With PBEsol+SOC, we obtain for AsCuIn₂Se₂ [#119] a minimum optical phonon frequency ω_min at the Γ point (imaginary modes negative) of 42.17 1/cm.